Computed values

Ti3WIr2(110) slab (space group Cmmm, orthorhombic), terminated by Ti over W | r2SCAN | work function φ: 4.0 eV
CrFeSi(110) slab (space group F-43m, cubic), 5.6-Å-thick slab | r²SCAN+SOC (remark: doubtful) | work function φ: 4.5 eV
LiTa3Os4(100) slab (space group I4/mmm, tetragonal) | r2SCAN | work function φ: 4.8 eV
CoIr3(001) slab (space group C2/m, monoclinic), terminated by Ir over Ir and Ir | r2SCAN | work function φ: 5.1 eV